According to DFT (r2SCAN), Mg$_{6}$AgSn [P4/mmm] has a shear modulus of 25.1 GPa, a Young's modulus of 64.3 GPa, a Poisson ratio of 0.28, a density of 3.67 g/cm³, a hydrostatic bulk modulus of 49.0 GPa and a universal anisotropy index of 0.04.

At the hybrid DFT (HSE06) level, F replacing O in kermesite (Sb$_{2}$OS$_{2}$) (2i site at (0.03, 0.4, 0.07)) (remark: further charges may be stable) shows a transition level above valence band (+1/0) of 1.94 eV and a transition level below conduction band (+1/0) of 0.01 eV.

According to DFT (r2SCAN), SrSnGeO5 [P-1] has a density of 5.50 g/cm³, an energy above competing phases of -21 meV/atom and a cohesive energy of 5.15 eV/atom.

According to WC+SOC, MgAuZn2 [I4/mmm] has a density of states within about 0.2 eV of the Fermi level of 0.213 states/eV per atom and a mean Fermi velocity of 10.26 10⁵ m/s.

At the DFT (r2SCAN) level, Ti2CuAg [P4mm] shows a bulk modulus of 135 GPa.

At the DFT (r2SCAN) level, Ti4AlSnN2 [P-6m2] shows a resistivity times mean free path along worst axis of 25.1 ×10⁻¹⁶ Ω m².

According to DFT (r2SCAN), Ca$_{3}$Ag$_{6}$Ga$_{5}$ [Pmmn] has a volume of 20.0 Å³/atom.

At the DFT (r2SCAN) level, CaRhGa$_{3}$ [I4mm] shows a mean Bader basin volume (Ca) of 14.2 Å³, a mean Bader basin volume (Rh) of 23.9 Å³ and a mean Bader basin volume (Ga) of 19.1 Å³.

At the DFT (r2SCAN) level, YbMn4Al8 [I4/mmm] shows a net magnetic moment of 0.00 μB/atom.

At the r2SCAN+rVV10 level, Cs$_{2}$CePuSe$_{4}$ [P2/m] shows a mean Bader charge (Cs) of 0.77 e, a mean Bader charge (Ce) of 1.81 e, a mean Bader charge (Pu) of 1.76 e and a mean Bader charge (Se) of -1.28 e.

At the DFT (r2SCAN) level, the (11-20) surface of Zr2S3 [R-3] (9.2 Å film) shows a mean distance to the nearest neighbour of 2.517 Å, a distance between the film's outermost nuclei of 9.069 Å and a shortest distance between two atoms of 2.448 Å.

At the hybrid DFT (HSE06) level, NbVAl$_{6}$ [P4/mmm] shows a lowest optical phonon at the zone centre (negative if imaginary) of 162.2 cm⁻¹.